{"compound": "open-framework Si (Si24)", "space_group": "Cmcm, orthorhombic", "method": "Tersoff (force field)", "volume of the conventional unit cell (24 atoms) [Å³]": 527.6}
{"compound": "monoclinic InGa5Al2As8 (indium gallium aluminum arsenide)", "space_group": "Pm, monoclinic", "method": "DFT-PBEsol", "volume of the conventional unit cell [Å³]": 374.1, "number of atoms in the cell": 16, "volume per atom [Å³]": 23.38}
{"compound": "monoclinic ordered Hf0.125Zr0.875N", "space_group": "C2/m, monoclinic", "method": "DFT-PBEsol", "volume of the conventional unit cell [Å³]": 375.6, "number of atoms in the cell": 32}
{"compound": "SnSiGeO6", "space_group": "P1", "method": "DFT-PBE", "volume of the conventional unit cell (9 atoms) [Å³]": 137.0}
{"compound": "monoclinic ordered GeS0.5Te0.5", "space_group": "Cm, monoclinic", "method": "DFT-PBEsol", "volume of the conventional unit cell (8 atoms) [Å³]": 182.3, "volume per atom [Å³]": 22.79}
{"compound": "monoclinic Mn2Cr3S6 (manganese chromium sulfide)", "space_group": "C2/m, monoclinic", "method": "DFT-r2SCAN", "volume of the conventional unit cell [Å³]": 386.1, "number of formula units Z": 2}
{"compound": "tetragonal Co-Cu compound CoCu", "space_group": "I41/amd, tetragonal", "method": "MACE-MPA-0 (machine-learned potential)", "volume of the conventional unit cell [Å³]": 91.68, "number of atoms in the cell": 8}
{"compound": "alpha′-Ag3In", "space_group": "Pm-3m, cubic", "method": "WC", "volume of the conventional unit cell (4 atoms) [Å³]": 72.28}
{"compound": "orthorhombic Ta-Pd compound Ta2Pd", "space_group": "Fmmm, orthorhombic", "method": "vdW-DF3-opt1", "volume of the conventional unit cell (12 atoms) [Å³]": 198.4, "volume per atom [Å³]": 16.53}
{"compound": "monoclinic PbMg5Te2Se4", "space_group": "Cm, monoclinic", "method": "PET-OMat-S+D3(BJ) (machine-learned potential)", "volume of the conventional unit cell (24 atoms) [Å³]": 701.4}
{"compound": "CuAg", "space_group": "P-3m1", "method": "optPBE-vdW", "volume of the conventional unit cell (Z = 2) [Å³]": 61.41}
{"compound": "Cd8Zn23CoTe32", "space_group": "P-42m", "method": "DFT-PBEsol", "volume of the conventional unit cell [Å³]": 1873, "number of formula units Z": 1}